{"formula": "Ge44As20Te36 glass", "xc": "r²SCAN+rVV10", "remark": "a learned potential made the glass; its conductivities tend to be high", "Cahill-Pohl minimum thermal conductivity at 300 K [W/(m K)]": 0.33, "Cahill-Pohl minimum thermal conductivity at high temperature [W/(m K)]": 0.34, "longitudinal speed of sound [km/s]": 2.73, "transverse speed of sound [km/s]": 1.51}